Sb2TeSe2 [R3m] was studied in r²SCAN+D4, where its E_exf equals 17.4 meV/Å², its isolated-layer ionization energy IE (work function if metallic) equals 5.351 eV, its net sheet magnetisation of a free-standing layer equals 0 μB per nm², its computed minimum vertical gap of the isolated monolayer minus its band gap equals 0.17 eV and its computed band gap shift of the free-standing single layer relative to the bulk equals 0.34 eV.

ZrTeSe2 [P2_1/m] was studied in r²SCAN+rVV10, where its E_exf equals 21.7 meV/Å², its exfoliation energy per atom equals 57 meV/atom and its monolayer ionization energy equals 5.12 eV.

Within r²SCAN+rVV10, Ta2W2O11 [R-3m] is found to have an E_exf of 37.1 meV/Å², an exfoliation energy per atom of 68 meV/atom and a monolayer ionization energy of 9.26 eV.

ZrTa2Te6 [C2/m] was studied in r²SCAN+rVV10, where its E_exf equals 23.4 meV/Å², its exfoliation energy per atom equals 97 meV/atom, its E_exf (lower-energy stacking) equals 24.0 meV/Å², its monolayer density of states at the Fermi level equals 0.64 per eV per atom and its single-layer work function Φ equals 4.62 eV.

Within r²SCAN+D4, BiGeTe3 [R-3] is found to have an E_exf of 14.1 meV/Å² and an exfoliation energy excluding the vdW contribution of 4.45 meV/Å².

Within r²SCAN+rVV10, NbHSe2 [R3m] is found to have an E_exf of 21.7 meV/Å², an exfoliation energy per atom of 55 meV/atom, a monolayer ionization energy of 6.47 eV and an electron affinity (EA) of a single layer of 4.00 eV.

Within r²SCAN+D4, TaSe3 (tantalum triselenide) [P2_1/m] is found to have an E_exf of 19.0 meV/Å² and an exfoliation energy excluding the vdW contribution of 5.8 meV/Å².

Within r²SCAN+U+rVV10, MoCl3 (molybdenum trichloride) [P-31c] is found to have an E_exf of 12.9 meV/Å², an exfoliation energy per atom of 53 meV/atom, a monolayer ionization energy of 7.55 eV and an electron affinity (EA) of a single layer of 3.61 eV.

Within r²SCAN+rVV10, Tl2O (thallium(I) oxide) [R-3m] is found to have an E_exf of 23.1 meV/Å², an exfoliation energy per atom of 82 meV/atom and a monolayer ionization energy of 5.07 eV.

TlNbOI4 [C2] was studied in r²SCAN+rVV10, where its E_exf equals 16.9 meV/Å², its exfoliation energy per atom equals 79 meV/atom and its monolayer ionization energy equals 6.15 eV.

Within r²SCAN+rVV10, 1T-niobium ditelluride [P-3m1] is found to have an E_exf of 24.3 meV/Å² and an exfoliation energy excluding the vdW contribution of 5.9 meV/Å².

Fe2Ga2S5 [P-3m1] was studied in r²SCAN+rVV10, where its E_exf equals 17.0 meV/Å² and its exfoliation energy excluding the vdW contribution equals 2.63 meV/Å².

Within r²SCAN+rVV10, C6H6Cl2KNO3S [P2_1/c] is found to have an E_exf of 16.0 meV/Å², an exfoliation energy per atom of 13 meV/atom, a monolayer ionization energy of 6.30 eV and an electron affinity (EA) of a single layer of 2.65 eV.

Bi2MgTe4 [R-3m] was studied in r²SCAN+rVV10, where its E_exf equals 18.8 meV/Å², its exfoliation energy per atom equals 44 meV/atom and its monolayer ionization energy equals 5.40 eV.

Within r²SCAN+D4, SbTe2 [P-3m1] is found to have an E_exf of 20.56 meV/Å².

InO(NO3) [Pcca] was studied in rev-vdW-DF2, where its E_exf equals 11.0 meV/Å².